Computed values

With r2SCAN, we obtain for Cu2WS5 (C2/m) a volume of the unit cell of 692.4 Å³ and a number of formula units Z of 4. Calculations on InLuO<sub>3</sub> (Imma) with HSE06 yield a volume of the unit cell (20 atoms) of 263.7 Å³. Calculations on NbTa<sub>2</sub> (P-3m1) with revPBE yield a volume of the unit cell (3 atoms) of 55.36 Å³ and a volume per atom of 18.45 Å³. Calculations on GaSrZn (Imm2) with PBEsol yield a volume of the unit cell (Z = 4) of 272.4 Å³. Calculations on BrCl<sub>5</sub>Li<sub>6</sub> (C2/m) with r2SCAN yield a volume of the unit cell (24 atoms) of 416.9 Å³ and a volume per atom of 17.37 Å³. Calculations on As<sub>3</sub>Pd<sub>4</sub>Se<sub>5</sub> (R3) with r2SCAN yield a volume of the unit cell (hexagonal axes, 36 atoms) of 703.8 Å³ and a volume per atom of 19.55 Å³. Calculations on IrMo (P4/mmm) with r2SCAN yield a volume of the unit cell (2 atoms) of 29.50 Å³ and a volume per atom of 14.75 Å³. Calculations on LuAgSn (P-62m) with PBEsol yield a volume of the unit cell (9 atoms) of 196.3 Å³ and a volume per atom of 21.82 Å³. With MS-PBEl, we obtain for Hf2Zr4RuSn2 (Amm2) a volume of the unit cell of 385.9 Å³ and a number of formula units Z of 2. Calculations on C<sub>2</sub>GeSi<sub>2</sub>Sn (Imm2) with PBEsol yield a volume of the unit cell of 177.3 Å³, a number of formula units Z of 2 and a volume per atom of 14.77 Å³. With rev-vdW-DF2, we obtain for Ge<sub>2</sub>O<sub>5</sub>SiZn (P3m1) a volume of the unit cell of 117.1 Å³ and a number of formula units Z of 1. With PET-OMat-S (machine-learned potential), we obtain for CuMn<sub>3</sub>P<sub>4</sub>Sr<sub>2</sub> (P-4m2) a volume of the unit cell of 178.0 Å³ and a number of atoms in the cell of 10. Calculations on Cl<sub>2</sub>MoO<sub>5</sub>W (P-1) with r2SCAN+rVV10 yield a volume of the unit cell (36 atoms) of 622.8 Å³ and a volume per atom of 17.30 Å³. With r2SCAN+rVV10, we obtain for CsBa4Sn4 (Pmmn) a volume of the unit cell of 817.4 Å³ and a number of atoms in the cell of 18. Calculations on Rb$_2$KAt$_3$ (#164) with LDA yield a volume of the unit cell (Z = 1) of 280.1 Å³ and a volume per atom of 46.68 Å³. With r2SCAN+D3(BJ), we obtain for sodium hydroselenide (NaHSe) (P4mm) a volume of the unit cell of 73.33 Å³ and a number of atoms in the cell of 3.